First-principles data

- Na2AgCl3 (Immm): r²SCAN unit cell volume 259.1 Å³, number of atoms in the cell 12, volume per atom 21.59 Å³
- Fe2 La7 Zn1 (P4/mbm, tetragonal): r²SCAN unit cell volume 611.4 Å³, number of formula units Z 2, volume per atom 30.57 Å³
- ZrIBr2 (Ama2): vdW-DF-cx unit cell volume 499.7 Å³, number of atoms in the cell 16
- Hf1 N4 Nb1 Ta2 (P3m1, trigonal): r²SCAN unit cell volume 86.63 Å³, number of formula units Z 1
- As1 Bi1 S3 (Pnma, orthorhombic): r2SCAN+D4 unit cell volume (Z = 4) 479.0 Å³, volume per atom 23.95 Å³
- SnSiO4 (P2): rigid-ion Morse (force field) unit cell volume 288.6 Å³, number of formula units Z 3
- Al1 Ga3 Sb4 (Pmm2, orthorhombic): GGA-PBEsol unit cell volume 230.2 Å³, number of formula units Z 1
- Si5Ge3 (P1): MACE-MPA-0 (machine-learned potential) unit cell volume 155.6 Å³, number of atoms in the cell 8